Simulation summary

r²SCAN+rVV10 predicts that rhombohedral Br₁₂NY₇ [R3̄] has an E_above_hull of 34 meV per atom, a cohesive energy (E_coh) of 4.57 eV atom⁻¹, a density of states at the Fermi energy of 0.33 per eV per atom, a bare electronic specific heat coefficient γ of 15.8 mJ/(mol K²) and a density ρ of 4.83 g/cm^3. r2SCAN meta-GGA predicts that tetragonal AgCu₄Zn₈ [I4/mmm] has an E_above_hull of 38 meV per atom, a cohesive energy (E_coh) of 2.40 eV atom⁻¹, a density of states at the Fermi energy of 0.19 per eV per atom, a bare electronic specific heat coefficient γ of 5.9 mJ/(mol K²) and a density ρ of 8.25 g/cm^3. r2SCAN meta-GGA gives CaTiIr2Al [I-4m2] an E_above_hull of 25 meV per atom, a cohesive energy (E_coh) of 5.76 eV atom⁻¹, a density of states at the Fermi energy of 0.53 per eV per atom, a bare electronic specific heat coefficient γ of 6.25 mJ/(mol K²), a density ρ of 8.91 g/cm^3 and a formation energy per atom including spin-orbit coupling of -0.824 eV atom⁻¹. r2SCAN meta-GGA predicts that orthorhombic HfRh₄ScSi₂ [Amm2] has an E_above_hull of 48 meV per atom, a cohesive energy (E_coh) of 6.21 eV atom⁻¹, a density of states at the Fermi energy of 0.39 per eV per atom, a bare electronic specific heat coefficient γ of 7.36 mJ/(mol K²), a density ρ of 9.56 g/cm^3 and a formation energy per atom including spin-orbit coupling of -1.027 eV atom⁻¹. r2SCAN meta-GGA predicts that ZrPtZn5 [P4/mmm] has an E_above_hull of 25 meV per atom, a cohesive energy (E_coh) of 3.09 eV atom⁻¹, a density of states at the Fermi energy of 0.30 per eV per atom, a bare electronic specific heat coefficient γ of 4.97 mJ/(mol K²), a density ρ of 8.74 g/cm^3 and a formation energy per atom including spin-orbit coupling of -0.411 eV atom⁻¹. r2SCAN meta-GGA predicts that monoclinic Cu₂Ga₄La₃ [C2/m] has an E_above_hull of 49 meV per atom, a cohesive energy (E_coh) of 4.00 eV atom⁻¹, a density of states at the Fermi energy of 0.64 per eV per atom, a bare electronic specific heat coefficient γ of 13.50 mJ/(mol K²) and a density ρ of 6.71 g/cm^3. r²SCAN+U gives trigonal Mn₂O₉Sr₃U [P3̄m1] an E_above_hull of 30 meV per atom, a density of states at the Fermi energy of 0.017 per eV per atom, a bare electronic specific heat coefficient γ of 0.6 mJ/(mol K²), a density ρ of 6.32 g/cm^3 and a N(E_F) including spin-orbit coupling of 0.017 per eV per atom. r2SCAN meta-GGA predicts that tetragonal GeNi₁₄Sb [P4/mmm] has an E_above_hull of 53 meV per atom, a cohesive energy (E_coh) of 4.51 eV atom⁻¹, a density of states at the Fermi energy of 1.02 per eV per atom, a bare electronic specific heat coefficient γ of 38.6 mJ/(mol K²), a density ρ of 9.40 g/cm^3 and a formation energy per atom including spin-orbit coupling of -0.039 eV atom⁻¹. r2SCAN meta-GGA predicts that trigonal S₉Sc₄Zr₂ [P3̄c1] has an E_above_hull of 69 meV per atom, a cohesive energy (E_coh) of 5.62 eV atom⁻¹, a density of states at the Fermi energy of 0.26 per eV per atom, a bare electronic specific heat coefficient γ of 9.3 mJ/(mol K²) and a density ρ of 3.39 g/cm^3. r2SCAN meta-GGA gives monoclinic CLa₆O₅ [C2/m] an E_above_hull of 0.0 meV per atom, a cohesive energy (E_coh) of 6.42 eV atom⁻¹, a density of states at the Fermi energy of 0.34 per eV per atom, a bare electronic specific heat coefficient γ of 9.7 mJ/(mol K²) and a density ρ of 7.23 g/cm^3. r2SCAN meta-GGA gives Ba2SrCaPt [P4/mmm] an E_above_hull of 57 meV per atom, a cohesive energy (E_coh) of 3.16 eV atom⁻¹, a density of states at the Fermi energy of 0.72 per eV per atom, a bare electronic specific heat coefficient γ of 8.45 mJ/(mol K²), a density ρ of 4.31 g/cm^3 and a formation energy per atom including spin-orbit coupling of -0.406 eV atom⁻¹. r2SCAN meta-GGA predicts that tetragonal Fe₂Zn [I4/mmm] has an E_above_hull of 61 meV per atom, a cohesive energy (E_coh) of 3.55 eV atom⁻¹, a density of states at the Fermi energy of 0.60 per eV per atom, a bare electronic specific heat coefficient γ of 4.23 mJ/(mol K²) and a density ρ of 7.93 g/cm^3. r2SCAN meta-GGA gives hexagonal NbTi₃ [P6₃/mmc] an E_above_hull of 94 meV per atom, a cohesive energy (E_coh) of 5.03 eV atom⁻¹, a density of states at the Fermi energy of 1.66 per eV per atom, a bare electronic specific heat coefficient γ of 15.64 mJ/(mol K²) and a density ρ of 5.60 g/cm^3. As measured, Ti0.75Nb0.25 (alloy) has a Sommerfeld coefficient of 8.45 mJ/(mol K²) (low-temperature specific heat). r²SCAN+rVV10 gives orthorhombic Ca₃ScTe₄ [Cmmm] an E_above_hull of 53 meV per atom, a cohesive energy (E_coh) of 4.34 eV atom⁻¹, a density of states at the Fermi energy of 0.35 per eV per atom, a bare electronic specific heat coefficient γ of 6.56 mJ/(mol K²), a density ρ of 4.70 g/cm^3 and a formation energy per atom including spin-orbit coupling of -1.723 eV atom⁻¹. r2SCAN meta-GGA gives CaIrIn2 [Cmcm] an E_above_hull of 0.0 meV per atom, a cohesive energy (E_coh) of 4.06 eV atom⁻¹, a density of states at the Fermi energy of 0.49 per eV per atom, a bare electronic specific heat coefficient γ of 4.56 mJ/(mol K²), a density ρ of 8.58 g/cm^3 and a formation energy per atom including spin-orbit coupling of -0.547 eV atom⁻¹. r2SCAN meta-GGA predicts that tetragonal AgGaPd₅ [P4/mmm] has an E_above_hull of 80 meV per atom, a cohesive energy (E_coh) of 3.98 eV atom⁻¹, a density of states at the Fermi energy of 0.55 per eV per atom, a bare electronic specific heat coefficient γ of 9.10 mJ/(mol K²) and a density ρ of 10.6 g/cm^3. r²SCAN+rVV10 gives monoclinic GeTa₂Te₄ [P2₁/c] an E_above_hull of 0.0 meV per atom, a cohesive energy (E_coh) of 4.82 eV atom⁻¹, a density of states at the Fermi energy of 0.03 per eV per atom, a bare electronic specific heat coefficient γ of 0.49 mJ/(mol K²), a density ρ of 8.51 g/cm^3 and a formation energy per atom including spin-orbit coupling of -0.419 eV atom⁻¹. r2SCAN meta-GGA predicts that hexagonal GaN₂SV₄ [P6̄m2] has an E_above_hull of 135 meV per atom, a cohesive energy (E_coh) of 5.23 eV atom⁻¹, a density of states at the Fermi energy of 0.67 per eV per atom, a bare electronic specific heat coefficient γ of 12.64 mJ/(mol K²) and a density ρ of 5.82 g/cm^3. r2SCAN meta-GGA predicts that tetragonal AuCIrY₂ [P4/mmm] has an E_above_hull of 0.0 meV per atom, a cohesive energy (E_coh) of 6.09 eV atom⁻¹, a density of states at the Fermi energy of 0.30 per eV per atom, a bare electronic specific heat coefficient γ of 3.55 mJ/(mol K²), a density ρ of 10 g/cm^3 and a formation energy per atom including spin-orbit coupling of -0.811 eV atom⁻¹. r2SCAN meta-GGA predicts that BaIn2Sn2 [I4/mmm] has an E_above_hull of 78 meV per atom, a cohesive energy (E_coh) of 3.06 eV atom⁻¹, a density of states at the Fermi energy of 0.44 per eV per atom, a bare electronic specific heat coefficient γ of 5.20 mJ/(mol K²), a density ρ of 6.29 g/cm^3 and a formation energy per atom including spin-orbit coupling of -0.390 eV atom⁻¹. r2SCAN meta-GGA gives LaScRuGe2 [I-4m2] an E_above_hull of 81 meV per atom, a cohesive energy (E_coh) of 5.21 eV atom⁻¹, a density of states at the Fermi energy of 0.56 per eV per atom, a bare electronic specific heat coefficient γ of 6.60 mJ/(mol K²) and a density ρ of 7.02 g/cm^3. r2SCAN meta-GGA gives tetragonal NiP₂RhSr [I4̄m2] an E_above_hull of 68 meV per atom, a cohesive energy (E_coh) of 4.65 eV atom⁻¹, a density of states at the Fermi energy of 0.73 per eV per atom, a bare electronic specific heat coefficient γ of 8.60 mJ/(mol K²) and a density ρ of 5.80 g/cm^3. r2SCAN meta-GGA predicts that hexagonal Ir₃Pt₃Zr₁₀ [P6̄2m] has an E_above_hull of 29 meV per atom, a cohesive energy (E_coh) of 6.81 eV atom⁻¹, a density of states at the Fermi energy of 0.94 per eV per atom, a bare electronic specific heat coefficient γ of 35.5 mJ/(mol K²), a density ρ of 10.99 g/cm^3 and a formation energy per atom including spin-orbit coupling of -0.865 eV atom⁻¹. r2SCAN meta-GGA gives hexagonal In₃LaMg₂ [P6₃/mmc] an E_above_hull of 58 meV per atom, a cohesive energy (E_coh) of 2.79 eV atom⁻¹, a density of states at the Fermi energy of 0.49 per eV per atom, a bare electronic specific heat coefficient γ of 6.90 mJ/(mol K²) and a density ρ of 5.70 g/cm^3.